Computed values

crystal; symmetry; case; functional; remark; result; measured
rhombohedral Zn16AgCa2; R3m; -; r²SCAN; -; "energy above the convex hull 14 meV/atom; cohesive energy 1.81 eV/atom; density of states at the Fermi level 0.29 per eV per atom; γ_bare 12.9 mJ/(mol K²); volumetric mass density 6.76 g cm⁻³"; -
orthorhombic Ni2Co2PdPt; Imm2; -; PBEsol+DMFT; -; Sommerfeld coefficient 148.50 mJ/(mol K²); -
Ti4NbCo5; P4/mmm; at 1.5 GPa; PBEsol+DMFT; -; Sommerfeld coefficient 51.59 mJ/(mol K²); -
MnFeSi2; Fm-3m; -; PBEsol+DMFT; -; Sommerfeld coefficient 10.212 mJ/(mol K²); -
tetragonal AgPt4Pd5; P4/mmm; -; r²SCAN; -; "energy above the convex hull 16 meV/atom; cohesive energy 4.64 eV/atom; density of states at the Fermi level 1.33 per eV per atom; γ_bare 31.5 mJ/(mol K²); volumetric mass density 15.46 g cm⁻³; formation energy with SOC -0.042 eV/atom"; -
tetragonal PdRh4La2As3; P-4m2; -; PBEsol+DMFT; -; Sommerfeld coefficient 10.19 mJ/(mol K²); -
monoclinic MnRb3O3; P21/c; -; r2SCAN+U; -; "phonon entropy S_ph(50 K) 33.6 J/(mol K); phonon entropy S_ph(100 K) 88.2 J/(mol K); phonon entropy S_ph(200 K) 170.8 J/(mol K); phonon entropy S_ph(298 K) 229.6 J/(mol K); phonon entropy S_ph(600 K) 343.0 J/(mol K); phonon entropy S_ph(1000 K) 430.5 J/(mol K)"; -
orthorhombic Ir2MgB2; Fddd; -; r²SCAN; -; "energy above the convex hull 0.0 meV/atom; cohesive energy 6.16 eV/atom; density of states at the Fermi level 0.08 per eV per atom; γ_bare 0.95 mJ/(mol K²); volumetric mass density 10.44 g cm⁻³; formation energy with SOC -0.474 eV/atom"; -
CuGaO2; C2/m; -; r²SCAN; -; "average linear thermal expansion coefficient at 300 K 6.298 ×10⁻⁶ K⁻¹; mean Gruneisen parameter ⟨γ⟩ (300 K) 1.083; isobaric heat capacity C_p at T = 300 K 77.16 J/(mol K); S(298.15 K) 82.12 J/(mol K)"; CuGaO2 (R-3m): standard entropy = 83.3 J/(mol K) (298 K)
orthorhombic Co6Fe5Mn; Immm; -; r²SCAN; -; "energy above the convex hull 0.0 meV/atom; cohesive energy 4.81 eV/atom; density of states at the Fermi level 0.18 per eV per atom; γ_bare 5.2 mJ/(mol K²); volumetric mass density 8.27 g cm⁻³"; -
Sr7In3N2; Cmmm; -; r²SCAN; -; "energy above the convex hull 19 meV/atom; cohesive energy 3.08 eV/atom; density of states at the Fermi level 0.50 per eV per atom; γ_bare 14.3 mJ/(mol K²); volumetric mass density 4.55 g cm⁻³"; -
tetragonal GaIr4La2As3; P-4m2; -; r²SCAN; -; "energy above the convex hull 30 meV/atom; cohesive energy 5.66 eV/atom; density of states at the Fermi level 0.57 per eV per atom; γ_bare 13.4 mJ/(mol K²); volumetric mass density 11.99 g cm⁻³; formation energy with SOC -0.863 eV/atom"; -
LaScIr; Pnma; -; r²SCAN; -; "energy above the convex hull 1 meV/atom; cohesive energy 5.80 eV/atom; density of states at the Fermi level 0.94 per eV per atom; γ_bare 6.63 mJ/(mol K²); volumetric mass density 8.82 g cm⁻³; formation energy with SOC -0.767 eV/atom"; -
triclinic SnK2Se3; P-1; -; r2SCAN+rVV10; -; "phonon entropy S_ph(50 K) 51.0 J/(mol K); phonon entropy S_ph(100 K) 117.6 J/(mol K); phonon entropy S_ph(200 K) 207.0 J/(mol K); phonon entropy S_ph(298 K) 264.0 J/(mol K); phonon entropy S_ph(600 K) 366.6 J/(mol K); phonon entropy S_ph(1000 K) 442.8 J/(mol K)"; -
hexagonal Ni5Th; P6/mmm; double counting: fixed, kelvin: 600; r2SCAN+DMFT at 600 K with a fixed double counting, paramagnetic; -; "paramagnetic DMFT band gap 0.0 eV; m*/m_band (DMFT) 1.49; γ_DMFT per f.u. 28.9 mJ/(mol K²); largest screened local moment along one axis from paramagnetic DMFT 0.13 μB; largest equal-time local moment along one axis in DMFT 1.01 μB"; Ni5Th (Haucke compound, P6/mmm): band gap = 0 eV (a metal, no gap), Sommerfeld coefficient = 38.28 mJ/(mol K²) (polycrystal, low-temperature calorimetry)
tetragonal Al2CoTa; P4/mmm; (110) facet, 10.0 Å thin film; PBEsol+DMFT; -; Sommerfeld coefficient 12.272 mJ/(mol K²); -
MnAg3Zn4; P4/mmm; -; r²SCAN; -; "energy above the convex hull 24 meV/atom; cohesive energy 2.26 eV/atom; density of states at the Fermi level 0.30 per eV per atom; γ_bare 5.68 mJ/(mol K²); volumetric mass density 8.70 g cm⁻³"; -
monoclinic CdAg4Ge2S7; Cc; -; r2SCAN+rVV10, harmonic, at constant volume; -; harmonic vibrational heat capacity at 298 K calculated with r2SCAN 319 J/(mol K); -
monoclinic Mo7V3; C2/m; -; r²SCAN; -; "energy above the convex hull 7 meV/atom; cohesive energy 5.46 eV/atom; density of states at the Fermi level 0.47 per eV per atom; γ_bare 11.0 mJ/(mol K²); volumetric mass density 9.21 g cm⁻³"; -
WRuB4; P-6m2; -; r²SCAN; -; "energy above the convex hull 44 meV/atom; cohesive energy 6.82 eV/atom; density of states at the Fermi level 0.33 per eV per atom; γ_bare 4.62 mJ/(mol K²); volumetric mass density 9.89 g cm⁻³; formation energy with SOC -0.306 eV/atom"; -
hexagonal Al3IrHf3Ge2; P-62m; -; r²SCAN; -; "energy above the convex hull 79 meV/atom; cohesive energy 5.68 eV/atom; density of states at the Fermi level 0.57 per eV per atom; γ_bare 12.06 mJ/(mol K²); volumetric mass density 10.34 g cm⁻³; formation energy with SOC -0.713 eV/atom"; -
trigonal Cu2Ni; P-3m1; -; r²SCAN; -; "energy above the convex hull 21 meV/atom; cohesive energy 4.13 eV/atom; density of states at the Fermi level 0.47 per eV per atom; γ_bare 3.30 mJ/(mol K²); volumetric mass density 9.31 g cm⁻³"; -
La6FeTl2; C2/m; -; PBEsol+DMFT at 600 K with a fixed double counting; -; "DMFT magnetic-ion character of the band-edge states (lesser of the two edge values, 0 if there is no gap or a broad band defines it) 0.00 %; electronic heat capacity coefficient by DMFT 15.84 mJ/(mol K²)"; -
cubic Pt3CoSi8; Pm-3m; -; r²SCAN; -; "average linear thermal expansion coefficient at 300 K 7.903 ×10⁻⁶ K⁻¹; mean Gruneisen parameter ⟨γ⟩ (300 K) 1.740; isobaric heat capacity C_p at T = 300 K 264.6 J/(mol K); S(298.15 K) 292.1 J/(mol K)"; -
rhombohedral Y3Te2; R-3m; -; r2SCAN+rVV10; -; "energy above the convex hull 74 meV/atom; cohesive energy 4.81 eV/atom; density of states at the Fermi level 0.58 per eV per atom; γ_bare 6.80 mJ/(mol K²); volumetric mass density 5.64 g cm⁻³; formation energy with SOC -1.200 eV/atom"; -
BaSr5Pt3; P2/m; -; r²SCAN; -; "energy above the convex hull 11 meV/atom; cohesive energy 3.82 eV/atom; density of states at the Fermi level 0.30 per eV per atom; γ_bare 6.39 mJ/(mol K²); volumetric mass density 5.54 g cm⁻³; formation energy with SOC -0.653 eV/atom"; -
orthorhombic SrBa3O4; Cmmm; -; r²SCAN; -; "phonon entropy S_ph(50 K) 32.8 J/(mol K); phonon entropy S_ph(100 K) 99.2 J/(mol K); phonon entropy S_ph(200 K) 204.0 J/(mol K); phonon entropy S_ph(298 K) 276.0 J/(mol K); phonon entropy S_ph(600 K) 410.4 J/(mol K); phonon entropy S_ph(1000 K) 511.2 J/(mol K)"; -
monoclinic VHf2Se4Te2; C2/m; under 6 GPa pressure; PBEsol+DMFT; -; Sommerfeld coefficient 45.414 mJ/(mol K²); -
CoAg; R-3m; at 8 GPa; PBEsol+DMFT; -; Sommerfeld coefficient 66.94 mJ/(mol K²); -
tetragonal Al2SiTe; I-42d; -; r²SCAN; -; "lowest zone-center optical phonon frequency (negative if imaginary) 81.41 1/cm; average linear thermal expansion coefficient at 300 K 4.726 ×10⁻⁶ K⁻¹; mean Gruneisen parameter ⟨γ⟩ (300 K) 0.601; isobaric heat capacity C_p at T = 300 K 88.08 J/(mol K); S(298.15 K) 113.96 J/(mol K)"; -
amorphous Zr76Cu24; -; -; r²SCAN; a learned potential made the glass; "vibrational contribution to the entropy at 300 K 4.70 k_B per atom; phonon zero-point energy 24.8 meV/atom"; -
hexagonal V3Ca2O8; P63; -; r2SCAN+U; -; "isochoric heat capacity C_V at T = 50 K 29 J/(mol K); isochoric heat capacity C_V at T = 100 K 91 J/(mol K); isochoric heat capacity C_V at T = 200 K 192 J/(mol K); isochoric heat capacity C_V at T = 298 K 246 J/(mol K); isochoric heat capacity C_V at T = 600 K 300 J/(mol K); isochoric heat capacity C_V at T = 1000 K 315 J/(mol K)"; -